1. B19 WIr, (100) in-plane biaxial strain of +0.75%: GGA-PBEsol calculated band-gap energy 0.00 eV
2. tetragonal lanthanum gold silicide (LaAu3Si) [No. 107]: r2SCAN meta-GGA main component Vzz of the EFG tensor at La 0.70 ×10²¹ V/m², asymmetry parameter of the electric field gradient at La 0.00, size of the La NMR quadrupolar coupling CQ 3.47 MHz, highest nuclear quadrupole resonance frequency of lanthanum 0.744 MHz, asymmetry parameter of the electric field gradient at Si 0.00
3. L12 Fe3Pt [No. 221], (111) in-plane biaxial strain of -1.5%: MEAM (force field) (remark: without LO-TO splitting) highest optical phonon frequency at Γ 245 cm⁻¹
4. zincblende CdTe, complex of a substitutional silver impurity at the cadmium site and a missing cadmium atom: HSE06 hybrid DFT (remark: Ag_Cd–v_Cd(-3) is lower with its parts further apart; Ag_Cd–v_Cd can rearrange into a lower defect) Eb for (Ag_Cd–v_Cd)^3- formed from Ag_Cd^- + v_Cd^2- (positive if bound) -0.64 eV
5. CaLaMg2Au4 [R-3m]: r2SCAN meta-GGA real part of the dielectric function at 633 nm -8.3, ε2 at 633 nm 11
6. monoclinic ordered SnBiTe1.5Se1.5 [No. 6], (1,1) superlattice: rSCAN calculated band-gap energy 0.00 eV
7. hexagonal barium aluminum nitride (Ba3AlN3) [No. 176], T = 600 K: r2SCAN meta-GGA cubic-to-harmonic force ratio in percent at classical thermal displacements 27, percentage of the inverse lifetime of heat-carrying phonons due to four-phonon collisions 19, coherence contribution to lattice thermal conductivity in percent 22
8. monoclinic Nb6C5O [No. 12]: r2SCAN meta-GGA shortest Nb–C bond length 2.09 Å, shortest Nb–O bond length 2.38 Å
9. orthorhombic Ni4Nb2O9 [No. 60], inner-shell 2p3/2 electrons of Ni atoms: r2SCAN+U core-electron binding energy (CEBE) measured from the VB top 856.24 eV
10. BePtO3 [R-3c], (0001) surface: r2SCAN meta-GGA (remark: may be polar) surface formation energy 1.88 J/m²
11. rhombohedral yttrium molybdenum oxide (Y3MoO6) [No. 148]: r2SCAN+U volume per atom 14.2 A^3/atom
12. La2IrZnIn [P21/m]: r2SCAN meta-GGA shortest Ir–Zn bond length 2.54 Å, shortest Zn–In bond length 2.74 Å, shortest La–Ir bond length 2.89 Å
13. orthorhombic intermetallic Sr6In5Al [No. 65]: r2SCAN meta-GGA perceptual lightness L* 80, a* 5, color parameter b* -6, C* value in CIELAB color space 8
14. Zr3InC2 MAX phase: r2SCAN meta-GGA mean Bader basin volume V_Bader of Zr 13.5 Å3, mean Bader basin volume V_Bader of In 29.4 Å3, mean Bader basin volume V_Bader of C 14.9 Å3
15. monoclinic ordered Cs2Zn0.5Cd0.5SbH [No. 6], +0.5% uniaxial deformation along [001]: HSE06 hybrid DFT calculated band-gap energy 1.88 eV
16. monoclinic Ag3Rh(PO4)2 [No. 12], hole transport: r2SCAN+SOC Seebeck coefficient at room temperature and a carrier concentration of 1e+18 cm⁻³ 666 μV/K, Seebeck coefficient at room temperature and a carrier concentration of 1e+19 cm⁻³ 468 μV/K, Seebeck coefficient at room temperature and a carrier concentration of 1e+20 cm⁻³ 272 μV/K, Seebeck coefficient at room temperature and a carrier concentration of 1e+21 cm⁻³ 109 μV/K
17. tetragonal intermetallic RhCu4Zn5 [No. 123]: r2SCAN meta-GGA imaginary part of the interband dielectric function at 0.5 eV 93, imaginary part of the interband dielectric function at 0.75 eV 59, imaginary part of the interband dielectric function at 1 eV 34, imaginary part of the interband dielectric function at 1.25 eV 20, imaginary part of the interband dielectric function at 1.5 eV 15, imaginary part of the interband dielectric function at 2 eV 8.5
18. ordered Hf0.5Zr0.5O2 [No. 119], (001) in-plane biaxial strain of +0.75%: GGA-PBEsol lowest optical phonon frequency at Γ (imaginary shown as negative) 129.2 cm⁻¹, lattice thermal conductivity at room temperature, averaged over x, y and z 15.63 W/m-K, κL perpendicular to c at room temperature 19.48 W/m-K, c-axis lattice thermal conductivity at room temperature 7.946 W/m-K, Tr(κL)/3 at room temperature with zero isotopic mass variance 15.76 W/m-K
19. orthorhombic GaAl5SbAs5 [No. 25]: r2SCAN+rVV10 calculated direct gap Eg,dir 1.303 eV
20. hexagonal intermetallic LaNi2Al3 [No. 191]: r2SCAN meta-GGA net magnetization 0.00 μB per atom
21. orthorhombic intermetallic Mo3Cr [No. 71], (001) in-plane biaxial strain of +1%: SevenNet-0 (machine-learned potential) (remark: doubtful: it relaxed to a cell whose proportions differ from the given one's by over 8%) lowest optical phonon frequency at Γ (imaginary shown as negative) 112.5 cm⁻¹
22. trigonal SrHfTeO6 [No. 163]: r2SCAN meta-GGA position of the strongest Raman peak 688 cm⁻¹, % of total integrated Raman intensity in the dominant peak 47, scattering efficiency of the strongest Raman line 240 ×10⁻⁹ per cm per sr, total Raman scattering efficiency S 510 ×10⁻⁹ per cm per sr, average electronic dielectric constant 3.34
23. triclinic C15H11Br2CuN2O [No. 2]: r2SCAN+rVV10 shifted to the HSE06 gap refractive index for 589 nm light polarised at an angle of 33° to the b-axis 1.73, refractive index for 589 nm light polarised at an angle of 58° to the b-axis 2.18, refractive index (589 nm, 29° from c) 3.81
24. GeS2 [P42/nmc]: HSE06 with spin-orbit coupling where it matters, averaged at 300 K, over all directions average effective mass of holes with the HSE06 hybrid functional 1.09 m_e
25. orthorhombic niobium telluride (Nb5Te) [No. 65]: r2SCAN meta-GGA ħω_p 3.86 eV, root mean square (RMS) electron velocity on the Fermi surface 4.08 ×10⁵ m/s, resistivity–mean free path product (ρλ) 14.4 ×10⁻¹⁶ Ω m², lowest Drude plasma frequency 3.62 eV, maximum plasma frequency 4.16 eV, figure of merit ρλ along the optimal transport axis 12.9 ×10⁻¹⁶ Ω m²
26. tetragonal CsK2SbS4 [No. 121]: r2SCAN+rVV10 mean Bader basin volume V_Bader of Cs 41.3 Å3, mean Bader basin volume V_Bader of K 23.3 Å3, mean Bader basin volume V_Bader of Sb 19.3 Å3, mean Bader basin volume V_Bader of S 40.7 Å3
27. Li6NpO6 [R-3m]: r2SCAN+U main component Vzz of the EFG tensor at Li 0.147 ×10²¹ V/m², asymmetry parameter of the electric field gradient at Li 0.04, size of the Li NMR quadrupolar coupling CQ 0.142 MHz, highest nuclear quadrupole resonance frequency of lithium 0.071 MHz, main component Vzz of the EFG tensor at O 2.39 ×10²¹ V/m², asymmetry parameter of the electric field gradient at O 0.35
28. monoclinic Au3SeF [No. 14]: r2SCAN+rVV10 volume per atom 18.2 A^3/atom
29. tetragonal zirconium oxide (ZrO2) [No. 137]: PBE0 enthalpy of formation -3.58 eV/atom [measured: ZrO2 (monoclinic, P21/c): formation enthalpy -1080 kJ/mol (298 K)]
30. trigonal thallium lead iron fluoride (TlPbFeF6) [No. 143]: HSE06 hybrid DFT magnitude of the largest Fe magnetic moment within atomic spheres 4.10 μB
31. cubic Laves phase YPt2, (111) surface, top layer half a plane of Pt, then Y: r2SCAN meta-GGA vacuum work function 3.48 eV
32. monoclinic silver gold selenide (AgAuSe4) [No. 13], T = 300 K: r2SCAN meta-GGA κL along a in a single 100 nm grain 1.0 W/m-K, b-axis κph within one 100 nm crystallite 0.53 W/m-K, intragrain lattice thermal conductivity along c for a grain size of 100 nm 1.4 W/m-K